With r2SCAN, we obtain for ZrTa7Co2Ni2 (Cmm2, No. 35) a volume of the conventional unit cell of 377.0 Å³ and a number of formula units Z of 2.
Calculations on CdZnS2 (P3m1, No. 156) with PBEsol yield a volume of the unit cell (4 atoms) of 87.56 Å³.
With r2SCAN, we obtain for YIn2AlSb4 (I4/mmm, No. 139) a unit cell volume (16 atoms) of 447.2 Å³ and a volume per atom of 27.95 Å³.
Calculations on Be4Zn3CdSe8 (P1, No. 1) with PBEsol yield a volume of the unit cell (16 atoms) of 319.6 Å³ and a volume per atom of 19.97 Å³.
With r2SCAN, we obtain for Ba4Pd3 (C2/m, No. 12) a volume of the conventional unit cell (28 atoms) of 1001 Å³ and a volume per atom of 35.74 Å³.
Calculations on Ta3Rh (Cmcm) with HSE06 yield a unit-cell volume of 267.1 Å³ and a number of formula units Z of 4.
Calculations on SrAg3 (Pnma) with r2SCAN yield a conventional cell volume of 376.5 Å³, a number of atoms in the cell of 16 and a volume per atom of 23.53 Å³.
With r2SCAN, we obtain for Cu2MgCl4 (P-42m) a unit cell volume (7 atoms) of 155.0 Å³.
Calculations on Ag5MnAsO6 (P-31c) with PBE+U yield a unit cell volume (Z = 2) of 349.4 Å³ and a volume per atom of 13.44 Å³.
With PBEsol, we obtain for CoIr2Si2 (P-3m1) a unit cell volume of 65.40 Å³ and a number of formula units Z of 1.
With r2SCAN, we obtain for FeIn3 (P42/mnm, No. 136) a unit-cell volume (Z = 4) of 333.8 Å³.
Calculations on CrTiTaN3 (P3m1, No. 156) with PBEsol (remark: doubtful) yield a unit cell volume (12 atoms) of 112.1 Å³.